Computed values

Q: What does DFT-HSE06 give for BaInO₃ (space group Pm3̄m)?
A: The largest absolute integrated magnetization in any O atomic sphere is 0.36 μB.

Q: What does DFT-r2SCAN give for BaLa₂MnS₅ (space group I4/mcm)?
A: The in-plane (ab) electron effective mass is 0.50 m_0 and the c-axis electron effective mass is 1.1 m_0.

Task: estimate the DFT-r2SCAN result for Pd2AgZn (space group P4/mmm).
Answer: compression modulus 145 GPa

Q: What does r²SCAN+rVV10 shifted to the HSE06 gap give for C13H10ClNO (space group P-1)?
A: The refractive index n for 589 nm light polarised nearly perpendicular to (010) is 1.62, the index of refraction at 3° to the a-axis for a wavelength of 589 nm is 1.92 and the refractive index n for 589 nm light polarised at 14° to the c axis is 2.18.

Task: estimate the DFT-r2SCAN result for ScRu₂Ga (space group P4/mmm).
Answer: C11 284 GPa, C12 132 GPa, C13 138 GPa, C33 274 GPa, C44 90.1 GPa and C66 74.3 GPa

Task: estimate the DFT-HSE06 result for MoNi₃Cu₂Pd₂ (space group Pm) (2/2 superlattice) (remark: doubtful: it includes the strain energy of another functional's geometry).
Answer: ΔEf 0.17 eV/atom

Task: estimate the r²SCAN+U result for NiF₂ (space group Pbcn).
Answer: largest local moment 1.75 μB, saturation magnetization 0.00 T and energy gain of the FM state over the most stable alternative spin configuration -18.1 meV per magnetic atom
Experimentally, NiF2 (tetragonal, P42/mnm) has an ordered moment of 2 μB (for Ni, 23 K).

Q: What does DFT-r2SCAN give for FeRhPt2 (space group P4/mmm)?
A: The interband ε2 at 3 eV is 16 and the interband ε2 at 5 eV is 5.8.

Task: estimate the r²SCAN+U shifted to the HSE06 gap result for NaMnBrCl₂ (space group Cmcm).
Answer: long-wavelength limit of the optical refractive index n∞ 1.80, clamped-ion dielectric permittivity ε(∞) 3.23, n(589 nm) 1.83, birefringence in the long-wavelength limit 0.038, Δn(589 nm) 0.045 and Abbe value 36

Task: estimate the r²SCAN with HSE06 band edges result for a bismuth vacancy in AgBi₃O₂(PO₄)₂ (space group P1) (1a site (0.18, 0.59, 0.07), in equilibrium with the host's decomposition products).
Answer: E_f(q = +1, EF = E_VBM) 2.56 eV, E_f(q = -2, EF = E_VBM) 4.50 eV and E_f(q = -3, EF = E_VBM) 6.09 eV

Task: estimate the DFT-HSE06 result for Cd3ZnSTe3 (space group R3m) (+3% biaxial strain in the (11-20) plane).
Answer: computed bandgap 0.86 eV

Task: estimate the DFT-r2SCAN result for YScCuGa (space group F-43m).
Answer: nearest-neighbour Sc–Cu distance 2.96 Å, nearest-neighbour Y–Cu distance 2.96 Å and nearest-neighbour Y–Ga distance 2.96 Å

Task: estimate the r²SCAN+rVV10 with HSE06 band edges result for GdScO₃(100) on a CaF₂(110) substrate (remark: 4f levels left out).
Answer: valence band offset (film relative to the substrate) 3.58 eV and conduction band offset (film relative to the substrate) 0.37 eV

Task: estimate the DFT-r2SCAN result for La₂Mg₄NiRh (space group Amm2).
Answer: compression modulus 55 GPa

Q: What does DFT-HSE06 give for AgSc₄AlSe₈ (space group P4̄2m)?
A: The computed minimum direct band gap is 2.581 eV and the directionally averaged hole effective mass (harmonic mean) is 1.168 m_0.

Q: What does RPA+ on HSE06's orbitals give for a neutral bromine vacancy in rocksalt NaBr (q=0, unpaired electrons: 1) (remark: this method missed its lab check)?
A: The defect formation energy (DFE) w.r.t. one half of a free Br₂ molecule is 4.68 eV.

Task: estimate the DFT-r2SCAN result for CoPtZn6 (space group Fmmm).
Answer: average Bader charge of Co 0.05 e, average Bader charge of Pt -1.11 e and average Bader charge of Zn 0.18 e

Task: estimate the DFT-r2SCAN result for Ga₄NP₂Sb (space group P3m1).
Answer: unit cell dimension a 3.805 Å, c 12.67 Å, calculated density 4.982 g/cm³ and average nearest-neighbour interatomic distance 2.246 Å

Q: What does RPBE give for the (103) face of In₂SnBi (space group P4mm)?
A: The specific surface energy is 0.20 J m⁻².

Task: estimate the DFT-PBEsol result for Hf₆N₅ (space group C2/m).
Answer: volume per atom 12.4 Å³/atom

Q: What does DFT-r2SCAN give for FeNiP (space group P4/nmm)?
A: The principal component of the electric field gradient at the iron site is -5.98 ×10²¹ V/m², the EFG asymmetry (Fe) is 0.00, the principal component of the electric field gradient at the nickel site is 1.91 ×10²¹ V/m², the EFG asymmetry (Ni) is 0.00, the abs(CQ) for Ni is 7.46 MHz and the highest NQR transition frequency for Ni is 3.73 MHz.

Task: estimate the DFT-r2SCAN result for a neutral aluminum vacancy in AlSiP₃ (space group Pnma) (Al-rich regime).
Answer: formation energy 3.63 eV

Task: estimate the r²SCAN+rVV10 result for KTl₂TcBr₈ (space group P2/m).
Answer: volume per atom 32.6 Å³/atom

Task: estimate the EAM (force field) result for Ag₂AuCu₅ (space group Cmmm) (remark: doubtful: it relaxed to a cell whose proportions differ from the given one's by over 8%).
Answer: shear modulus (VRH average) 26.23 GPa, Hill Young's modulus EH 73.80 GPa, max. Γ phonon freq. (computed cell) 219.0 cm^-1, mixing energy relative to Au₃Cu₅ and Ag₃Cu₅ in the Cmmm structure 4.467 meV per atom, Voigt-Reuss-Hill Poisson ratio ν_VRH 0.407 and vL (polycrystal) 3.938 km s⁻¹

Q: What does r²SCAN+rVV10 give for TlBi₂ (space group P6/mmm)?
A: The average Bader charge of Tl is 0.13 e and the average Bader charge of Bi is -0.07 e.

Q: What does r²SCAN+rVV10 give for Eu5Sn2As6 (space group Pbam)?
A: The 400–700 nm absorption cross section per volume of a sphere in water in the small-particle limit is 8.8 μm²/μm³ and the 700–1350 nm absorption cross section per volume of a sphere in water in the small-particle limit is 5.3 μm²/μm³.

Q: What does PBEsol+DMFT at 600 K with a fixed double counting, paramagnetic give for Mn₂FeGe₃ (space group P2₁2₁2₁) (double counting: fixed, bands: pbesol, kelvin: 600)?
A: The DMFT gap in the paramagnetic phase is 0.0 eV, the DMFT local moment m_loc on long timescales is 2.06 μB and the largest instantaneous local magnetic moment along one axis from DMFT is 2.70 μB.

Task: estimate the DFT-r2SCAN result for Ba2CaWN4 (space group Pbca).
Answer: principal component of the electric field gradient at the calcium site 3.03 ×10²¹ V/m², EFG asymmetry (Ca) 0.79, abs(CQ) for Ca 2.99 MHz, highest NQR transition frequency for Ca 0.597 MHz, principal component of the electric field gradient at the tungsten site -10.2 ×10²¹ V/m² and EFG asymmetry (W) 0.62

Task: estimate the DD-RSH-CAM result for tellurium-site fluorine in Li₈N₂Te (space group I4₁md).
Answer: (+1/0) charge transition level above the VBM 2.07 eV, (+1/0) charge transition level below the CBM 1.91 eV, (0/−1) charge transition level above the VBM 2.69 eV and (0/−1) charge transition level below the CBM 1.29 eV

Q: What does r²SCAN+rVV10 give for Fr₂SnPo₃ (space group C2/m)?
A: The average Bader charge of Fr is 0.76 e, the average Bader charge of Sn is 0.54 e and the average Bader charge of Po is -0.69 e.

Q: What does HISS give for a neutral platinum vacancy in CaPt₃B (space group P3̄1m) (30-atom supercell)?
A: The N(E) within ~0.4 eV of EF is 0.230 states/eV per atom.

Q: What does G₀W₀@r²SCAN give for Zr₄InC₃ (space group P6₃/mmc)?
A: The G0W0 quasiparticle lifetime of electrons 2 eV above the Fermi level is 9.6 fs, the λ_IMFP of electrons at an energy of 2 eV (G0W0) is 3.9 nm, the λ_IMFP of electrons at an energy of 5 eV (G0W0) is 0.7 nm, the τh at 2 eV (G₀W₀) is 14.1 fs and the hole IMFP at 2 eV (G0W0) is 4.8 nm.